Calculated properties

| crystal | space group | functional | result |
|---|---|---|---|
| Al4B4Sb5As3 | P3m1 | PET-OMat-S (machine-learned potential) | unit cell volume 348.3 Å³; number of atoms in the cell 16 |
| Sc-Ag-Zn compound Sc3Ag2Zn | #123 | r²SCAN | cell volume 116.5 Å³; number of formula units Z 1 |
| As2GeRu3Sc3 | #189 | r²SCAN | volume of the unit cell 145.3 Å³; number of atoms in the cell 9 |
| In6P3AsSb2 | P3m1 | OFR2 | volume of the conventional unit cell (12 atoms) 344.8 Å³ |
| CdCu2GeTe4 | #31 | r2SCAN+rVV10 | unit-cell volume 450.7 Å³; number of atoms in the cell 16 |
| Pd5B (palladium boride) | #63 | r²SCAN | volume of the conventional unit cell (24 atoms) 325.2 Å³; volume per atom 13.55 Å³ |
| rock-salt MgSe | Fm-3m | PBE | cell volume V (8 atoms) 166.8 Å³ |
| Ca3HfSnO7 (calcium hafnium tin oxide) | #107 | r²SCAN | volume of the unit cell (24 atoms) 327.1 Å³; volume per atom 13.63 Å³ |
| ceria (CeO2) | Fm-3m | LAK | unit-cell volume (Z = 4) 165.7 Å³ |
| L10 CoPt | - | r²SCAN | unit cell volume (2 atoms) 26.70 Å³; volume per atom 13.35 Å³ |
| GeLaPtSi | #63 | HSE06 | unit cell volume 322.8 Å³; number of formula units Z 4; volume per atom 20.18 Å³ |
| MgC2 | P42/mnm | r²SCAN | unit cell volume 76.44 Å³; number of atoms in the cell 6 |
| CaCu3B (calcium copper boride) | #99 | r2SCAN+rVV10 | volume of the unit cell (Z = 1) 68.42 Å³ |
| AlBO4V | #62 | r2SCAN+U | cell volume V 254.8 Å³; number of formula units Z 4 |
| PrB6 (praseodymium hexaboride) | #221 | BEEF-vdW | unit-cell volume (7 atoms) 71.19 Å³; volume per atom 10.17 Å³ |
| RuCo2Ni2Si10 (ruthenium cobalt nickel silicide) | #107 | r²SCAN | volume of the unit cell 393.0 Å³; number of formula units Z 2 |
| CuWN2 (copper tungsten nitride) | #194 | PET-OMat-S (machine-learned potential) | volume of the conventional unit cell (Z = 2) 81.20 Å³ |
| DyTaOs2 | Fm-3m | r²SCAN | volume of the unit cell (Z = 4) 278.1 Å³ |
| As2BiGeIn3Sn | #160 | r²SCAN | unit-cell volume (hexagonal axes) 743.5 Å³; number of atoms in the cell 24 |
| Au-Ag-In compound Au2AgIn | #123 | PET-OMAD-S (machine-learned potential) | unit cell volume 71.51 Å³; number of formula units Z 1; volume per atom 17.88 Å³ |
| Fe6CoGe | R-3m | r²SCAN | conventional cell volume (hexagonal axes) 283.7 Å³; number of atoms in the cell 24; volume per atom 11.82 Å³ |
| Cu2NiSi (copper nickel silicide) | #64 | r²SCAN | unit-cell volume 362.6 Å³; number of atoms in the cell 32; volume per atom 11.33 Å³ |
| sylvite (potassium chloride) | - | r2SCAN+rVV10 | conventional cell volume (Z = 4) 242.4 Å³ |
| Sr2PdO4 | Cmmm | r²SCAN | unit-cell volume 233.8 Å³; number of atoms in the cell 14 |